DFT results

Within r2SCAN+rVV10, Np2Te6ThTl3 [No. 12] is found to have a states at the Fermi level per eV per atom of its element (Te 5s) of 0.003 and a states at the Fermi level per eV per atom of its element (Te 5p) of 0.049. Within r2SCAN meta-GGA, IrReSi2(101) [No. 4] is found to have a work function of 5.33 eV. Am3LaMn4O12 [No. 6] was studied in HSE06 hybrid DFT, where its calculated least direct gap equals 1.58 eV. Cu4Ni15V [No. 123] was studied in r2SCAN meta-GGA, where its volume equals 10.7 Å³ per atom.